Computed values

Task: estimate the r2SCAN meta-GGA result for GaNi₁₆Y₂ [R3m] (remark: metallic, and in good metals electrons carry most of the heat).
Answer: B/G ratio 2.13, compressional wave velocity 5.74 km s⁻¹, transverse sound velocity 3.08 km s⁻¹, mean acoustic wave velocity 3.44 km s⁻¹, T_Debye 443 K and κ_ph,min 1.2 W m-1 K-1

Task: estimate the r2SCAN+U result for Fe3(BO3)2 [Pnnm].
Answer: OER overpotential 1.50 V, free energy change from *OH to *O 0.69 eV, Gibbs free energy of OH adsorption 0.35 eV and distance of the descriptor ΔG(*O) − ΔG(*OH) from 1.6 eV 0.91 eV

Q: What does r2SCAN+rVV10 give for tungsten(110)/Ta-terminated ε-Fe2N-structured ditantalum nitride (0001)?
A: The ideal work of separation (W_sep) is 6.84 J m⁻², the work of adhesion (capped at twice the metal surface energy) is 6.84 J m⁻², the contact angle is 41.6 degrees and the equilibrium interface separation d_eq is 2.27 Å.

Task: estimate the r2SCAN with HSE06 band edges result for interstitial nitrogen (Nᵢ) in WSr₃N₄ [Pmn2₁] (remark: further charges may be stable).
Answer: donor level (0/+1) above E_v 0.75 eV, donor level (0/+1) below E_c 2.38 eV, acceptor level (-1/0) above E_v 1.85 eV and acceptor level (-1/0) below E_c 1.27 eV